compound, symmetry, theory, net moment [μB/atom]
Ag3PdF8, C222, r²SCAN, 0.08